Formula; Space group; Theory; Result; observed
NaY₂TeBr₅; Pm, No. 6; HSE06; calculated smallest direct band-gap energy Eg,dir 2.42 eV; -
half-Heusler ZrRhSb; -; r2SCAN; calculated smallest direct band-gap energy Eg,dir 2.18 eV; -
lithium stannate; C2/c, No. 15; HSE06; "calculated smallest direct band-gap energy Eg,dir 4.68 eV; crystal density 5.15 g/cc; energy above the convex hull of competing phases -42 meV/atom"; Li2SnO3 (β, C2/c): density 4.98 g/cm³ (single crystal, X-ray density, X-ray diffraction)
Ag₂SrGeO₄; I222, No. 23; HSE06; "calculated smallest direct band-gap energy Eg,dir 2.19 eV; crystal density 6.16 g/cc; energy above the convex hull of competing phases 94 meV/atom"; -
UO2(SO4); I-43d; r2SCAN; calculated smallest direct band-gap energy Eg,dir 2.91 eV; -
GeSO₄; Pnma, No. 62; r2SCANh; "calculated smallest direct band-gap energy Eg,dir 6.07 eV; crystal density 3.36 g/cc; energy above the convex hull of competing phases 109 meV/atom"; -
NbVO₂(PO₄)₂; P4/n, No. 85; r2SCAN+rVV10; calculated smallest direct band-gap energy Eg,dir 2.16 eV; -
LiVN₂; I4̄2d, No. 122; HSE06; calculated smallest direct band-gap energy Eg,dir 2.70 eV; -
K2CrCl4; P21/c; r2SCAN+rVV10; calculated smallest direct band-gap energy Eg,dir 1.74 eV; -
BeICl; I4₁/acd, No. 142; HSE06; calculated smallest direct band-gap energy Eg,dir 5.65 eV; -
ZnThTeO₆; P312, No. 149; HSE06; "calculated smallest direct band-gap energy Eg,dir 4.96 eV; crystal density 7.33 g/cc; energy above the convex hull of competing phases -8 meV/atom"; -
Cs₂TlBF₆; Fm3̄m, No. 225; HSE06; calculated smallest direct band-gap energy Eg,dir 6.79 eV; -